compound; space group; theory; unit-cell volume [Å³]; number of formula units Z; volume per atom [Å³]
monoclinic Ge2SeS; Pm; rev-vdW-DF2; 90.80; 1; 22.70